Simulation summary

Q: What does r2SCAN meta-GGA give for KMn2SbSe in I4mm, No. 107?
A: The volume of the conventional unit cell is 268.2 Å³ and the number of atoms in the cell is 10.

Q: What does r2SCAN meta-GGA give for Pd8As2P in C2/m, No. 12?
A: The volume of the conventional unit cell is 332.6 Å³ and the number of atoms in the cell is 22.

Q: What does DFT-LDA give for spinel Ni2GeO4 (remark: doubtful)?
A: The volume of the conventional unit cell is 529.6 Å³ and the number of formula units Z is 8.

Task: estimate the r²SCAN+rVV10 result for NiRh4Bi5 in P4/mmm, No. 123.
Answer: volume of the conventional unit cell (10 atoms) 211.9 Å³

Task: estimate the HSE06 hybrid DFT result for ordered Mg0.5Zn0.5Se in R-3m, No. 166.
Answer: volume of the conventional unit cell (hexagonal axes) 236.5 Å³, number of atoms in the cell 12 and volume per atom 19.70 Å³

Task: estimate the Stillinger-Weber (force field) result for Cd5HgS3Se3 in P3m1.
Answer: volume of the conventional unit cell (Z = 1) 315.3 Å³

Task: estimate the DFT (PBEsol) result for Hf4CoNi3Ge4 in I-42m.
Answer: volume of the conventional unit cell (24 atoms) 361.0 Å³

Q: What does r2SCAN meta-GGA give for BaHg2P2 in I41/amd, No. 141?
A: The volume of the conventional unit cell is 613.0 Å³ and the number of formula units Z is 4.

Task: estimate the DFT (PBEsol) result for ordered In0.5Ga0.5N in R-3m, No. 166.
Answer: volume of the conventional unit cell (hexagonal axes) 131.5 Å³ and number of atoms in the cell 12

Q: What does B3LYP give for BiNbO4 in Pnna?
A: The volume of the conventional unit cell is 349.2 Å³ and the number of formula units Z is 4.

Q: What does r2SCAN meta-GGA give for Nb3C3Sb in R3m, No. 160?
A: The volume of the conventional unit cell (hexagonal axes, 21 atoms) is 270.7 Å³.

Q: What does DFT (PBEsol) give for Ta4VN5 in P-6m2, No. 187?
A: The volume of the conventional unit cell is 102.3 Å³, the number of atoms in the cell is 10 and the volume per atom is 10.23 Å³.

Task: estimate the r²SCAN+U result for BaCo2O4 in Cmc21, No. 36.
Answer: volume of the conventional unit cell 847.3 Å³ and number of formula units Z 8

Task: estimate the HISS+SOC result for Zn5CdS2Se4 in P1, No. 1.
Answer: volume of the conventional unit cell (12 atoms) 269.9 Å³

Q: What does r²SCAN+rVV10 give for BaCaYAlPo5 in Cmc21?
A: The volume of the conventional unit cell is 1284 Å³ and the number of formula units Z is 4.

Q: What does BEEF-vdW give for ordered Ga0.75Al0.25P in Pmm2, No. 25?
A: The volume of the conventional unit cell (8 atoms) is 167.7 Å³.

Task: estimate the r²SCAN+U result for CaMn3O6 in Cmc21.
Answer: volume of the conventional unit cell 459.2 Å³, number of formula units Z 4 and volume per atom 11.48 Å³

Q: What does PET-OMat-S (machine-learned potential) give for Hf3VO8 in Immm, No. 71?
A: The volume of the conventional unit cell is 291.2 Å³ and the number of formula units Z is 2.

Q: What does MACE-MPA-0 (machine-learned potential) give for B2 TaW?
A: The volume of the conventional unit cell is 34.17 Å³ and the number of atoms in the cell is 2.

Task: estimate the r2SCAN meta-GGA result for Ga5SbAs2Se3 in Pmm2, No. 25.
Answer: volume of the conventional unit cell (Z = 1) 277.4 Å³ and volume per atom 25.22 Å³

Q: What does r2SCAN meta-GGA give for Co4Ni2Ir3 in C2/m, No. 12?
A: The volume of the conventional unit cell is 217.6 Å³ and the number of formula units Z is 2.

Q: What does vdW-DF3-opt1 give for Sc2HfIn3 in P4/mmm?
A: The volume of the conventional unit cell is 127.5 Å³ and the number of formula units Z is 1.

Task: estimate the r2SCAN meta-GGA result for Ga2Ti5N3 in R-3m.
Answer: volume of the conventional unit cell (hexagonal axes, 30 atoms) 366.3 Å³ and volume per atom 12.21 Å³

Task: estimate the PET-OMAD-S (machine-learned potential) result for TlYTe2 in R-3m, No. 166.
Answer: volume of the conventional unit cell (hexagonal axes) 394.7 Å³, number of formula units Z 3 and volume per atom 32.89 Å³

Q: What does r2SCAN meta-GGA give for YMg2Rh4Sn in R-3m, No. 166?
A: The volume of the conventional unit cell (hexagonal axes, Z = 3) is 394.6 Å³ and the volume per atom is 16.44 Å³.

Task: estimate the r2SCAN meta-GGA result for Sr3Pt7Cu2 in R-3m.
Answer: volume of the conventional unit cell (hexagonal axes) 672.5 Å³ and number of formula units Z 3

Task: estimate the PET-OMat-S (machine-learned potential) result for V2Al in I4/mmm.
Answer: volume of the conventional unit cell (6 atoms) 85.77 Å³ and volume per atom 14.30 Å³

Task: estimate the CHGNet 0.3.0 (machine-learned potential) result for VTaO4 in P-4m2.
Answer: volume of the conventional unit cell 63.07 Å³ and number of atoms in the cell 6

Task: estimate the DFT (PBE) result for CoMg2Zn2O5 in Imm2, No. 44.
Answer: volume of the conventional unit cell (20 atoms) 196.8 Å³

Task: estimate the r2SCAN meta-GGA result for Ca2TiSnO6 in P4/mmm.
Answer: volume of the conventional unit cell (Z = 1) 122.7 Å³

Q: What does DFT (PBEsol) give for ordered BaCdZn0.5Hg0.5Au2 in C222, No. 21?
A: The volume of the conventional unit cell (20 atoms) is 484.9 Å³ and the volume per atom is 24.25 Å³.

Task: estimate the r2SCAN meta-GGA result for Sc3Hf2TiIr6 in Cmmm, No. 65.
Answer: volume of the conventional unit cell 399.8 Å³ and number of formula units Z 2